Calculations on Sr3Pt2Ga4 (C2/m, monoclinic) with r²SCAN yield a density of states at the Fermi energy including spin-orbit interaction of 0.60 per eV per atom.